## Ga2CuPdSr in #119
r2SCAN results
L*: 86
CIE 1976 a* coordinate: -6
b* value: 11
chroma (C*ab): 13

## Zn2IrMg8 in #44
r2SCAN results
L*: 88
CIE 1976 a* coordinate: 1
b* value: 1
chroma (C*ab): 2

## Ga3CuZr2 in #194
r2SCAN results
L*: 77
CIE 1976 a* coordinate: 0.00
b* value: 3
chroma (C*ab): 3

## NiPtTe2 in R3m
r2SCAN+rVV10 results
L*: 82
CIE 1976 a* coordinate: 0.00
b* value: 13
chroma (C*ab): 13

## Zn2IrMn in #139
r2SCAN results
L*: 77
CIE 1976 a* coordinate: -2
b* value: -5
chroma (C*ab): 5

## AuCuPd2 in #123
r2SCAN results
L*: 82
CIE 1976 a* coordinate: 2
b* value: 7
chroma (C*ab): 7

## HfZr3Sb4 in R3
r2SCAN results
L*: 74
CIE 1976 a* coordinate: -1
b* value: 2
chroma (C*ab): 2

## AcZn2AlSi in Imm2
r2SCAN results
L*: 79
CIE 1976 a* coordinate: 1
b* value: -5
chroma (C*ab): 5

## Ag2Y3Ge4 in #12
r2SCAN results
L*: 76
CIE 1976 a* coordinate: 1
b* value: 0.00
chroma (C*ab): 1

## Y3NiGa10 in Pmmm
r2SCAN results
L*: 80
CIE 1976 a* coordinate: 0.00
b* value: 2
chroma (C*ab): 2

## TcCePH in #129
r2SCAN results
L*: 73
CIE 1976 a* coordinate: -1
b* value: 7
chroma (C*ab): 7

## ScZrCoRu in F-43m
r2SCAN results
L*: 77
CIE 1976 a* coordinate: -1
b* value: 2
chroma (C*ab): 3

## SnPd12La4 in #229
r2SCAN results
L*: 74
CIE 1976 a* coordinate: 0.00
b* value: -3
chroma (C*ab): 3

## Sc3CSe2 in #71
r2SCAN results
L*: 64
CIE 1976 a* coordinate: -1
b* value: -1
chroma (C*ab): 2

## InCoYLa2 in #123
r2SCAN results
L*: 75
CIE 1976 a* coordinate: 1
b* value: -3
chroma (C*ab): 3

## Pd6Ba2GeTe in #12
r2SCAN results
L*: 75
CIE 1976 a* coordinate: -1
b* value: 1
chroma (C*ab): 2

## Mn3V2Nb in #123
r2SCAN results
L*: 80
CIE 1976 a* coordinate: 1
b* value: 5
chroma (C*ab): 5

## Ca8Pt2Bi in C2/m
r2SCAN results
L*: 75
CIE 1976 a* coordinate: 4
b* value: 8
chroma (C*ab): 9

## Pt9CaSr2 in #166
r2SCAN results
L*: 83
CIE 1976 a* coordinate: -2
b* value: 5
chroma (C*ab): 6

## Ti3Ir2In3 in P-62m
r2SCAN results
L*: 79
CIE 1976 a* coordinate: 1
b* value: 4
chroma (C*ab): 4

## GaRuCa2 in #160
r2SCAN+rVV10 results
L*: 81
CIE 1976 a* coordinate: -2
b* value: 0.00
chroma (C*ab): 2

## BiTi3H in #221
r2SCAN results
L*: 78
CIE 1976 a* coordinate: -3
b* value: 6
chroma (C*ab): 7

## Cu4AuZn in P6/mmm
r2SCAN results
L*: 86
CIE 1976 a* coordinate: 5
b* value: 12
chroma (C*ab): 13

## BiSnAu6 in #25
r2SCAN results
L*: 85
CIE 1976 a* coordinate: 0.00
b* value: 1
chroma (C*ab): 1

## Co5Mn3 in #65
r2SCAN results
L*: 78
CIE 1976 a* coordinate: 8
b* value: 3
chroma (C*ab): 8

## IrNbTa2 in #40
r2SCAN results
L*: 83
CIE 1976 a* coordinate: 1
b* value: -2
chroma (C*ab): 2

## GaAg4Te5 in #87
r2SCAN+rVV10 results
L*: 68
CIE 1976 a* coordinate: -1
b* value: -2
chroma (C*ab): 2

## Ag6YGe2 in #123
r2SCAN results
L*: 82
CIE 1976 a* coordinate: -1
b* value: 13
chroma (C*ab): 13

## Bi5PdBa2 in #107
r2SCAN+rVV10 results
L*: 81
CIE 1976 a* coordinate: -1
b* value: 8
chroma (C*ab): 8

## ZnAu2Ag2Cu in #26
r2SCAN results
L*: 91
CIE 1976 a* coordinate: 1
b* value: 17
chroma (C*ab): 17

## Ti3PtTe6 in #148
r2SCAN results
L*: 71
CIE 1976 a* coordinate: -1
b* value: 1
chroma (C*ab): 2

## Pt3PdCa4 in #123
r2SCAN results
L*: 87
CIE 1976 a* coordinate: 1
b* value: 10
chroma (C*ab): 10